DFT results

Task: estimate the r²SCAN result for sodium hydrogen fluoride (#58) (absolute temperature 300 K).
Answer: lattice thermal conductivity along the b axis within a single 100 nm grain 3.6 W/m·K and single-grain lattice thermal conductivity κl (c axis, 100 nm grain) 4.9 W/m·K

Q: What does r²SCAN give for BaCdOS (P63mc)?
A: The frequency of the lowest Γ-point optical mode (negative values denote imaginary frequencies) is 46.86 cm⁻¹, the orientationally averaged electronic relative permittivity εr,∞ is 4.566, the orientationally averaged refractive index in the long-wavelength limit is 2.137 and the extraordinary minus ordinary refractive index is -0.176.

Task: estimate the r²SCAN result for MgMnB24C4 (Imm2).
Answer: atomic volume 7 Å3/atom

Task: estimate the r²SCAN result for CaPdAl3 (#107).
Answer: perceptual lightness L* 83, a* 5, b* 11 and chroma in the CIE L*a*b* colour space 12

Task: estimate the r²SCAN result for CaGeF6 (P312).
Answer: hull distance 7 meV/atom, E_coh per atom 4.70 eV atom⁻¹ and volumetric mass density 3.47 g cm⁻³

Q: What does r2SCAN+rVV10 give for P4/mbm Hf3Ge2(100) on Pnma CsPbBr3(010) (remark: this method failed a lab check: work of separation)?
A: The work of separation (WoS) is 1.84 J m-2.

Task: estimate the r²SCAN result for V2CrMo3Mn6 (#107) (pressurized to 3 GPa).
Answer: unit-cell edge length a 4.046 angstrom, lattice parameter c 17.82 angstrom, volumetric mass density 8.782 g cm⁻³, mean nearest-neighbour (NN) spacing 2.462 angstrom, shortest Mn–X distance (X in the first shell) 2.422 angstrom and maximum first-shell Mn–neighbour separation r_max 2.861 angstrom

Task: estimate the r2SCAN+rVV10 result for LiBiSnTe3 (#156).
Answer: formation enthalpy -0.5 eV atom⁻¹